First-principles data

ZnTe6O13 (space group R-3); DFT (r2SCAN); rms displacement at 298 K (Zn, c): 0.097 Å; rms displacement at 298 K (Zn, perpendicular to c): 0.099 Å; rms displacement at 298 K (Te, c): 0.083 Å; rms displacement at 298 K (Te, perpendicular to c): 0.096 Å; rms displacement at 298 K (O, c): 0.106 Å; rms displacement at 298 K (O, perpendicular to c): 0.111 Å
barium nickel molybdenum oxide BaNiMo2O8 (space group R-3); r2SCAN+U; hole mass (in the ab plane): 4.1 m_e; hole mass (along c): 21 m_e
Zr-Ti compound ZrTi4 (space group I4/m), (110) surface plane, film thickness 13.9 Å; DFT (r2SCAN); computed band gap: 0.00 eV
yttrium titanium silicide Y2Ti3Si4 (space group P21/c); DFT (r2SCAN) (remark: metallic, and in good metals electrons carry most of the heat); bulk over shear modulus: 1.39; longitudinal sound speed: 7.15 km/s; transverse sound speed: 4.33 km/s; mean sound speed: 4.78 km/s; Debye temperature: 544 K; minimum lattice thermal conductivity: 1.3 W/(m K)
Cr-Ni-Cu compound CrNi5Cu2 (space group I4/mmm); DFT (r2SCAN); formation energy: 0.04 eV/atom
lutetium zirconium oxide Lu2Zr2O7 (space group C2/m), n-type conduction; r2SCAN+SOC; highest power factor over relaxation time (300 K): 2.9 ×10¹⁰ W/(m K² s); highest power factor over relaxation time (600 K): 8.0 ×10¹⁰ W/(m K² s); highest power factor over relaxation time (900 K): 14 ×10¹⁰ W/(m K² s)
lithium manganese tungsten oxide Li4MnWO6 (space group C2); r2SCAN+U; energy above hull: 37 meV/atom; density: 5.33 g/cm³
cesium copper bromide CsCu2Br3 (space group Cmcm); r2SCAN+rVV10 shifted to the HSE06 gap; refractive index at 589 nm (along a): 1.95; refractive index at 589 nm (along b): 1.96; refractive index at 589 nm (along c): 1.96
HfTi4Ta (space group C2/m); DFT (r2SCAN); formation energy: 0.09 eV/atom
CsTcHBr6 (space group P-1); hybrid DFT (HSE06); computed band gap: 2.46 eV
lithium iron aluminum fluoride LiFeAlF6 (space group P42nm); r2SCAN+U; net magnetic moment: 0.44 μB/atom
zirconium oxide Zr5O3 (space group C2); DFT (r2SCAN); formation energy: -2.19 eV/atom
Ca3Pd2Ga3Ge (space group P-62m); DFT (r2SCAN); nearest neighbours (Pd–Ga): 2.74 Å; nearest neighbours (Ga–Ge): 2.75 Å; nearest neighbours (Ca–Pd): 2.97 Å
NbRu(101)/InTe(100); r2SCAN+rVV10; work of separation: 2.41 J/m²; shortest distance across: 2.64 Å; contact potential: 0.06 eV
Ti-Co-Zn compound Ti6CoZn (space group I4/mmm); DFT (r2SCAN); electrons per atom (filled shells, Ti 3d): 3.0; band centre from the Fermi level (filled shells, Ti 3d): -1.27 eV; electrons per atom (filled shells, Co 3d): 7.8; band centre from the Fermi level (filled shells, Co 3d): -2.39 eV; electrons per atom (filled shells, Zn 3d): 9.9; band centre from the Fermi level (filled shells, Zn 3d): -7.43 eV
Ni2Si/Ga2AsP(110); r2SCAN with HSE06 band edges (remark: this method failed a lab check: a barrier's change between two contacts on one III–V crystal; this method failed a lab check: a barrier's change between two nitrides or other such compounds on Si or Ge); electron barrier: 0.982 eV; hole barrier: 0.825 eV